Calculated properties

MoW3O12 (Pm), -0.8% biaxial strain in the (001) plane
functional: PBEsol
lowest zone-centre optic mode frequency (negative when imaginary): -58.51 cm⁻¹

YRe2Ga2C (P4/mmm), in the YMn2Ga2C lattice
functional: HSE06
lowest zone-centre optic mode frequency (negative when imaginary): 70.34 cm⁻¹

S (Cmme), P = 4 GPa
functional: rVV10
lowest zone-centre optic mode frequency (negative when imaginary): 109.3 cm⁻¹

Hf3CO2 (Immm), -1% biaxial strain in the (001) plane
functional: CHGNet 0.3.0 (machine-learned potential)
lowest zone-centre optic mode frequency (negative when imaginary): 64.50 cm⁻¹

InPO2 (R-3m)
functional: LDA
lowest zone-centre optic mode frequency (negative when imaginary): -251.8 cm⁻¹

SrInS2Cl (C2/m)
functional: PET-MAD-S 1.6 (machine-learned potential)
lowest zone-centre optic mode frequency (negative when imaginary): 18.06 cm⁻¹

HgBe4S5 (I-4m2)
functional: PBEsol
lowest zone-centre optic mode frequency (negative when imaginary): 34.27 cm⁻¹
average high-frequency dielectric constant: 6.240
static refractive index n(0) averaged over directions: 2.498
birefringence n∥ − n⊥ relative to the optic axis: 0.054

CsCl-type CoSi, -0.75% isotropic strain within the (001) plane
functional: HSE06
lowest zone-centre optic mode frequency (negative when imaginary): 280.4 cm⁻¹

CdSnSe2 (P4/mmm)
functional: r2SCAN
lowest zone-centre optic mode frequency (negative when imaginary): 38.30 cm⁻¹

Cs2CdS2 (Ibam), +0.8% isotropic strain within the (010) plane
functional: PBEsol
lowest zone-centre optic mode frequency (negative when imaginary): 38.82 cm⁻¹
average high-frequency dielectric constant: 4.189
static refractive index n(0) averaged over directions: 2.047

TaPt (Pmma), +1% axial strain in the [001] direction
functional: HSE06
lowest zone-centre optic mode frequency (negative when imaginary): 48.83 cm⁻¹

Pt2Cu3 (R-3m), -2.4% isotropic strain within the (0001) plane
functional: r2SCAN
lowest zone-centre optic mode frequency (negative when imaginary): 42.80 cm⁻¹

Ca2SnSb2 (Immm)
functional: PBEsol
lowest zone-centre optic mode frequency (negative when imaginary): 54.54 cm⁻¹

Ba2CuAuO4 (P4/mmm)
functional: HSE06
lowest zone-centre optic mode frequency (negative when imaginary): 69.23 cm⁻¹

NaAu3ZrSe4 (P-43m)
functional: WC
lowest zone-centre optic mode frequency (negative when imaginary): 14.92 cm⁻¹

Y2Fe2CSi2 (C2/m), P = 3 GPa
functional: r2SCAN
lowest zone-centre optic mode frequency (negative when imaginary): 152.8 cm⁻¹

NiSi (Pmmn), in the NiAl lattice
functional: r2SCAN
lowest zone-centre optic mode frequency (negative when imaginary): 138.0 cm⁻¹
electron-phonon interaction constant lambda: 0.188
electron MFP at 300 K: 13.63 nm

PdCu2In (P4/mmm)
functional: PET-OMAD-S (machine-learned potential)
lowest zone-centre optic mode frequency (negative when imaginary): 112.2 cm⁻¹

Nb5Ga (P2/m), +1.5% axial strain in the [100] direction
functional: PBEsol
remark: doubtful: it relaxed to a cell whose proportions differ from the given one's by over 8%
lowest zone-centre optic mode frequency (negative when imaginary): 91.02 cm⁻¹

ZrTi2Se6 (R-3), +3% isotropic strain within the (0001) plane
functional: GFN1-xTB (tight binding)
remark: doubtful: it relaxed to a cell whose proportions differ from the given one's by over 8%
lowest zone-centre optic mode frequency (negative when imaginary): 72.44 cm⁻¹

Ca3MgCu2 (P4/mmm)
functional: PET-OMat-S (machine-learned potential)
lowest zone-centre optic mode frequency (negative when imaginary): 67.42 cm⁻¹

Cd2HgZnTe4 (P3m1)
functional: HSE06
lowest zone-centre optic mode frequency (negative when imaginary): 22.27 cm⁻¹

Ga5P4As (I-4)
functional: PBEsol
lowest zone-centre optic mode frequency (negative when imaginary): 102.7 cm⁻¹
average high-frequency dielectric constant: 11.14
lattice thermal conductivity (κxx + κyy + κzz)/3 at 300 K: 45.56 W/m·K
lattice thermal conductivity perpendicular to the c axis at 300 K: 45.63 W/m·K
κL along the c axis at 300 K: 45.42 W/m·K
mean phonon thermal conductivity κph at 300 K, excluding phonon-isotope scattering: 47.46 W/m·K

MgTe (R-3m), -2% uniaxial strain along [11-20]
functional: r²SCAN+D3(BJ)
lowest zone-centre optic mode frequency (negative when imaginary): 63.27 cm⁻¹